DFT results

Compound  Symmetry  Method  Remark  Result
CuGa₃O₆  P2/c, no. 13  r2SCAN  -  E_form -1.69 eV per atom
ZrPtNiGa  P6̄m2, no. 187  PET-OMat-S (machine-learned potential)  without LO-TO splitting  top zone-centre optical mode 220 1/cm
Y2Ni4GeSi3  P-4m2  r2SCAN  -  calculated band gap 0.00 eV
Si₃Bi₄  P4̄3m, no. 215  PET-OMat-S (machine-learned potential)  -  longitudinal sound velocity v_l (polycrystalline) 2.914 km s⁻¹; polycrystalline shear wave velocity 1.550 km s⁻¹; Θ_D (elastic) 161.8 K